First-principles data

Within r2SCAN + SOC, NbMnRhGa [F-43m] is found to have an orbital moments (spins along a, Rh) of -0.005 μB. Within r2SCAN, LiZnCo4Mo2N8 (101) [P-42m] is found to have a surface energy of 1.29 J/m2. PtSi2P4 [P-3] was studied in r2SCAN+rVV10, where its volume equals 18.5 Å³/atom. Within r2SCAN, HfGa2Al [I4/mmm] is found to have an absorption of a small sphere in water (400 to 700 nm) of 6.4 μm²/μm³ and an absorption of a small sphere in water (700 to 1350 nm) of 5.4 μm²/μm³.